Calculated properties

## Sr3MgPtO6 (R-3c), Mg on Pt's site, in the growth that favours it most
r²SCAN with HSE06 band edges results
remark: further charges may be stable
formation energy in the 0 charge state with the Fermi level at the valence band maximum: 2.91 eV
formation energy in the -1 charge state with the Fermi level at the valence band maximum: 3.21 eV
formation energy in the -2 charge state with the Fermi level at the valence band maximum: 4.34 eV

## monoclinic La2Te4O11 (C2/c, #15), conduction electrons
HSE06 + SOC results
thermopower at 300 K for a doping level of 1e+18 cm⁻³: -644 μV K⁻¹
thermopower at 300 K for a doping level of 1e+19 cm⁻³: -446 μV K⁻¹
thermopower at 300 K for a doping level of 1e+20 cm⁻³: -248 μV K⁻¹
thermopower at 300 K for a doping level of 1e+21 cm⁻³: -59 μV K⁻¹

## orthorhombic K3NbO2S2 (Fmm2, #42)
r²SCAN+rVV10 results
electron effective mass m*: 1.60 m_0

## orthorhombic CdTiAlGa (Pmmm, #47), 3 + 3 superlattice
r2SCAN meta-GGA results
average DOS within approximately ±0.4 eV of the Fermi level: 0.358 states/eV per atom
VRH Poisson's ratio: 0.244
vL (polycrystal): 5.464 km/s
isotropic aggregate VS: 3.179 km/s
Debye temperature derived from elastic moduli: 410.7 K

## CaCu2SiS4 (I-42m), -0.8% uniaxial strain along [100]
DFT (PBEsol) results
lowest q = 0 optical phonon frequency ν_opt (minus sign if imaginary): 57.00 cm-1
mean high-frequency relative permittivity: 7.053
n_avg (long-wavelength limit, mean over directions): 2.656

## tetragonal Ta4WCr (P4/mmm, #123)
DFT (PBEsol) results
lowest q = 0 optical phonon frequency ν_opt (minus sign if imaginary): 42.64 cm-1

## monoclinic Ag2ZnSnTeS3 (Cm, #8)
r²SCAN+rVV10 and r²SCAN results
remark: signs depend on the cell's orientation
e11 component of the piezoelectric stress tensor: 0.03 C m⁻²
e12 component of the piezoelectric stress tensor: -0.01 C m⁻²
e13 component of the piezoelectric stress tensor: -0.04 C m⁻²
e15 component of the piezoelectric stress tensor: 0.18 C m⁻²
e24 component of the piezoelectric stress tensor: -0.21 C m⁻²
e26 component of the piezoelectric stress tensor: -0.01 C m⁻²

## monoclinic Dy4Si3S12 (P2_1/c, #14)
r²SCAN shifted to the HSE06 gap results
RI at 589 nm (along b): 2.41
refractive index at 589 nm in a direction 44° from the a axis: 2.42
refractive index at 589 nm at 23° to the c axis: 2.45